Formula & Space group & Theory & Result \\
\hline
AgCuCdGeS4 & I-4 & DFT-LDA & unit cell volume (Z = 2) 321.7 Å³; volume per atom 20.11 Å³ \\
SnPbGe2Si2 & P-1, No. 2 & r²SCAN & conventional cell volume (12 atoms) 314.6 Å³ \\
Pb3HfZr2O9 & Cmmm & MACE-MPA-0 (machine-learned potential) & unit-cell volume (Z = 2) 443.0 Å³; volume per atom 14.77 Å³ \\
Y2Mo3Si4 & P21/c, No. 14 & r²SCAN & unit cell volume (18 atoms) 301.9 Å³; volume per atom 16.77 Å³ \\
ordered Ba0.5Sr0.5In0.25Ga0.75Al & I4mm, No. 107 & r²SCAN & unit cell volume 658.4 Å³; number of atoms in the cell 24 \\
In32P31I & P-43m, No. 215 & r2SCAN+rVV10 & volume of the conventional unit cell (Z = 1) 1666 Å³ \\
BaAuTeF & P4/nmm, No. 129 & r2SCAN+rVV10 & unit cell volume 190.7 Å³; number of atoms in the cell 8 \\
NaTlCdF6 & I4mm & r²SCAN & unit-cell volume (Z = 2) 237.4 Å³ \\
TaSi4C3Ge2 & Cm, No. 8 & r2SCAN+rVV10 & cell volume V 283.3 Å³; number of atoms in the cell 20 \\
Pt5AgP & P4/mmm, No. 123 & MS1 & cell volume V (7 atoms) 105.6 Å³ \\
CsCe2NiS5 & Immm, No. 71 & r²SCAN & volume of the conventional unit cell (18 atoms) 437.8 Å³ \\
CBrN & Pmmn & rVV10 & conventional cell volume (Z = 2) 128.1 Å³; volume per atom 21.36 Å³ \\